Within r2SCAN, YCuSnSe3 (space group Cmcm) is found to have an energy above the convex hull of 47 meV/atom, a cohesive energy of 4.21 eV/atom, a crystal density of 5.92 g/cm³ and an E_form (SOC) of -1.066 eV/atom.
Within r2SCAN+rVV10, CsAgPuBr5 (space group C2/c) is found to have an energy above the convex hull of 63 meV/atom, a cohesive energy of 3.44 eV/atom, a crystal density of 4.94 g/cm³ and an E_form (SOC) of -1.541 eV/atom.
Within r2SCAN+rVV10, CdSbS2Br (space group C2/m) is found to have an energy above the convex hull of 0.0 meV/atom, a cohesive energy of 3.00 eV/atom, a crystal density of 5.12 g/cm³ and an E_form (SOC) of -0.643 eV/atom.
AuAlCr4S8 (space group F-43m) was studied in r2SCAN, where its energy above the convex hull equals 12 meV/atom, its cohesive energy equals 4.18 eV/atom, its crystal density equals 4.49 g/cm³ and its E_form (SOC) equals -0.994 eV/atom.
Cu3Mo2O10 (space group P21/c) was studied in r2SCAN, where its energy above the convex hull equals 65 meV/atom, its cohesive energy equals 4.78 eV/atom and its crystal density equals 4.36 g/cm³.
Cs3CeY2Te6 (space group C2/m) was studied in r2SCAN+rVV10, where its energy above the convex hull equals 3 meV/atom, its cohesive energy equals 4.20 eV/atom, its crystal density equals 5.13 g/cm³ and its E_form (SOC) equals -1.664 eV/atom.
C14H11Br2Cu2N5 (space group P-1) was studied in r2SCAN+rVV10, where its energy above the convex hull equals 202 meV/atom, its cohesive energy equals 5.03 eV/atom and its crystal density equals 2.44 g/cm³.
K2NbBr6 (space group P21/c) was studied in r2SCAN+rVV10, where its energy above the convex hull equals 0.0 meV/atom, its cohesive energy equals 3.44 eV/atom and its crystal density equals 3.84 g/cm³.
KZnInP2 (space group C2/m) was studied in r2SCAN+rVV10, where its energy above the convex hull equals 61 meV/atom, its cohesive energy equals 2.90 eV/atom and its crystal density equals 3.69 g/cm³.
davemaoite (CaSiO3) (space group Pm-3m) was studied in r2SCAN, where its energy above the convex hull equals 195 meV/atom, its cohesive energy equals 6.14 eV/atom and its crystal density equals 4.24 g/cm³. When it is measured, the density is 4.258 g/cm³ (cubic perovskite, 298 K, zero-pressure value from equation-of-state fit, DAC X-ray diffraction).
CaMnB2O5 (space group P21/c) was studied in r2SCAN+U, where its energy above the convex hull equals 0.0 meV/atom and its crystal density equals 3.34 g/cm³.
Sr3GdSb3 (space group Cc) was studied in r2SCAN+rVV10, where its energy above the convex hull equals 0.0 meV/atom, its cohesive energy equals 3.94 eV/atom, its crystal density equals 5.60 g/cm³ and its E_form (SOC) equals -1.302 eV/atom.